* Ni2Cu4Al9 (space group P-3m1): DFT (LDA) DOS near E_F (about ±0.4 eV) 0.241 states/eV per atom
* Fe2PtNi3 (space group R-3m): DFT-PBEsol DOS near E_F (about ±0.4 eV) 1.050 states/eV per atom, degree of spin polarisation around E_F -38.08 %, largest atomic spin magnetic moment 2.710 Bohr magnetons
* HfTaSnS6 (space group P3m1), Se substituting for S (site 3 of 6), 1 in 24: HISS DOS near E_F (about ±0.4 eV) 0.180 states/eV per atom
* CaMgSn6 (space group P4/mmm), calcium-site hafnium (Hf_Ca), site fraction 1/4: hybrid DFT (HSE06) DOS near E_F (about ±0.4 eV) 0.391 states/eV per atom
* LaSnO (space group P4/nmm): TM DOS near E_F (about ±0.4 eV) 0.259 states/eV per atom
* IrRhPt10 (space group C2/m), biaxially strained by +4.5% in the (001) plane, cell otherwise fixed: v2-sregTM DOS near E_F (about ±0.4 eV) 1.664 states/eV per atom
* SrPdAuSi2 (space group I-4m2): vdW-DF2 DOS near E_F (about ±0.4 eV) 0.471 states/eV per atom
* ZrTa3Ir4Si4 (space group Pm), tantalum-site manganese (Mn_Ta) (next to 6 Ir, 5 Si and 4 Ta), site fraction 1/6: hybrid DFT (HSE06) DOS near E_F (about ±0.4 eV) 0.325 states/eV per atom, degree of spin polarisation around E_F 0.79 %, total magnetization of the cell 3.82 Bohr magnetons, largest atomic spin magnetic moment 4.208 Bohr magnetons
* Zr2CuS4 (space group I4_1/amd), neutral sulfur-site vacancy (V_S), simulation box of 28 atoms: DFT-PBEsol DOS near E_F (about ±0.4 eV) 0.439 states/eV per atom
* NiCu15 (space group P-6m2), neutral copper-site vacancy (V_Cu) (site 3 of 5), simulation box of 48 atoms: r2SCAN+rVV10 DOS near E_F (about ±0.4 eV) 0.357 states/eV per atom
* titanium tritelluride (space group P2_1/m): optPBE-vdW DOS near E_F (about ±0.4 eV) 0.404 states/eV per atom
* MgTi2O4 (space group Fd-3m), (110)-plane biaxial strain: +2%: GFN1-xTB (tight binding) DOS near E_F (about ±0.4 eV) 1.148 states/eV per atom, E_strain 4.572 meV/atom, mean biaxial stress (tension positive) 3.677 GPa
* ZrTiCu2Si4 (space group P4mm), neutral Ti vacancy, 32-atom cell: r2SCAN+SOC DOS near E_F (about ±0.4 eV) 0.393 states/eV per atom
* scandium monosulfide (11-20) (space group P6_3/mmc), thickness t = 5.4 Å: DFT-PBEsol DOS near E_F (about ±0.4 eV) 0.570 states/eV per atom
* ZnV2O4 (space group I4_1/amd), vanadium-site gallium (Ga_V), site fraction 1/8: hybrid DFT (HSE06) DOS near E_F (about ±0.4 eV) 0.000 states/eV per atom, total magnetization of the cell 2 Bohr magnetons, largest atomic spin magnetic moment 1.624 Bohr magnetons
* Ti5Ni3Pd3Al (space group Imm2), under 9 GPa: DFT (r2SCAN) DOS near E_F (about ±0.4 eV) 0.993 states/eV per atom
* Cd3SeTe2 (space group P-3m1): r2SCAN-L DOS near E_F (about ±0.4 eV) 0.311 states/eV per atom
* Ta3CuAu2Zn6 (space group Cmmm): DFT (LDA) DOS near E_F (about ±0.4 eV) 0.379 states/eV per atom
* Zr2PS2 (space group R-3m), sulfur-site carbon (C_S), site fraction 1/14: r2SCAN+SOC DOS near E_F (about ±0.4 eV) 0.259 states/eV per atom
* Ta3P5 (space group Cmcm): hybrid DFT (HSE06) DOS near E_F (about ±0.4 eV) 0.333 states/eV per atom
* Sc3Hf2ZrN6 (space group C2/m), scandium-site bismuth (Bi_Sc) (site 2 of 2), site fraction 1/12: DFT-PBEsol DOS near E_F (about ±0.4 eV) 0.235 states/eV per atom
* MoMnAs (space group P-43m): DFT (r2SCAN) DOS near E_F (about ±0.4 eV) 0.397 states/eV per atom
* PdPt3Si4 (space group P-1), uniaxial [100] strain of -4.5%: rSCAN DOS near E_F (about ±0.4 eV) 0.243 states/eV per atom
* HfNbCS (space group P-6m2): DFT (LDA) DOS near E_F (about ±0.4 eV) 0.346 states/eV per atom